SnSiC2 in R3m was studied in rev-vdW-DF2, where its volume of the unit cell (hexagonal axes, 12 atoms) equals 165.0 Å³.
Pb15Tm8MgSb8O48 in P1 was studied in r2SCANh, where its cell volume V equals 1114 Å³, its number of atoms in the cell equals 80 and its volume per atom equals 13.92 Å³.
monoclinic Br6Ge2RbTl in C2/c was studied in r2SCAN+rVV10, where its conventional cell volume (40 atoms) equals 1358 Å³ and its volume per atom equals 33.96 Å³.
orthorhombic CaMgO8Ti4 in Amm2 was studied in GFN1-xTB (tight binding), where its unit cell volume equals 229.0 Å³, its number of formula units Z equals 2 and its volume per atom equals 8.180 Å³.
Within r2SCAN+U, monoclinic GeNiO5Tl2 in C2/m is found to have a cell volume V of 491.4 Å³, a number of atoms in the cell of 36 and a volume per atom of 13.65 Å³.
monoclinic B2O7Si2 in P21/c was studied in r²SCAN, where its cell volume V equals 323.8 Å³ and its number of atoms in the cell equals 44.
Within rVV10, rhombohedral Se8VZr3 in R-3m is found to have a cell volume (hexagonal axes, 36 atoms) of 916.5 Å³.
rock-salt PbS was studied in HSEsol, where its volume of the conventional unit cell equals 204.8 Å³ and its number of formula units Z equals 4.
CsCl-type BrK was studied in SevenNet-l3i5 (machine-learned potential), where its volume of the conventional unit cell (Z = 1) equals 66.06 Å³ and its volume per atom equals 33.03 Å³.
Within PBEsol, In4AlGaPAs5 in Cm is found to have a volume of the conventional unit cell (Z = 2) of 619.7 Å³.
open-framework Si (Si24) in Cmcm was studied in PET-OMat-S (machine-learned potential), where its unit cell volume equals 528.4 Å³ and its number of atoms in the cell equals 24.
triclinic Ca2La3N6Np in P-1 was studied in r²SCAN, where its cell volume equals 201.5 Å³ and its number of atoms in the cell equals 12.